Co2Al2Ge [P-3m1] / r²SCAN / total spin moment per formula unit: 0.00 μB
RhCo₅ [P6̄2m] / WC (remark: another spin order may be lower) / total spin moment per formula unit: 8.99 μB
Mg4NiIn [Immm] / r²SCAN / total spin moment per formula unit: 0.00 μB
KSc₃Se₄ [P6₃/mmc] / r²SCAN / total spin moment per formula unit: 0.00 μB
Na2MgSnSe4 [I-42m] / GGA-PBEsol / total spin moment per formula unit: 0.00 μB
CoPd₇ [I4/mmm] / r²SCAN / total spin moment per formula unit: 4.4 μB
In₂TiBr₆ [Fm3̄m] / GGA-PBE / total spin moment per formula unit: 0.00 μB
ScNiCu2 [R-3m] / r²SCAN / total spin moment per formula unit: 0.00 μB
Co2Pt8Be7Ga3 [Pmmm] / r²SCAN (remark: the magnetic order is undecided) / total spin moment per formula unit: 0.00 μB
rock-salt YbAs / revTPSS / total spin moment per formula unit: 0.00 μB
CuBe₂O₂F [Cmc2₁] / r²SCAN / total spin moment per formula unit: 0.00 μB
CeRuFe [Imma] / GGA-PBEsol (remark: another spin order may be lower) / total spin moment per formula unit: 1.57 μB
MoIr₅Pt₂ [R3̄m] / r²SCAN / total spin moment per formula unit: 0.00 μB
half-Heusler HfIrAs [F4̄3m] / r²SCAN / total spin moment per formula unit: 0.00 μB
K₂MnF₅ [C2/c] / r²SCAN+U+rVV10 / total spin moment per formula unit: 0.00 μB
AgCuRhTiO4 [P2/m] / r²SCAN+U / total spin moment per formula unit: 0.00 μB